Simulation summary

When Fm-3m ZrN(100) deposited on I4/mcm Ta2B(101) is calculated with r2SCAN+rVV10, the work of interfacial separation is 3.27 J/m2, the shortest interatomic distance across the interface is 2.10 Å and the work function of ZrN minus that of Ta2B is -1.43 eV.
When Pb(111) on S-ended Ti2SC(0001) (211 MAX structure) is calculated with r2SCAN+rVV10, the work of separation (WoS) is 1.08 J/m2, the Wad (capped at 2γ_metal) is 0.93 J/m2, the Young contact angle θY is 0 deg and the interface distance d_int is 2.63 Å.
When P4_2/mnm Bi2MgO6(110) deposited on Pm-3m SrTiO3(110) is calculated with r2SCAN+rVV10, the work of interfacial separation is 1.56 J/m2, the shortest interatomic distance across the interface is 2.04 Å and the interfacial dipole shift is 1.41 eV.
When Fm-3m Pt(110) deposited on P2/c GdTaO4(001) is calculated with r2SCAN+rVV10 (remark: this method failed a lab check: work of separation), the work of interfacial separation is 1.43 J/m2.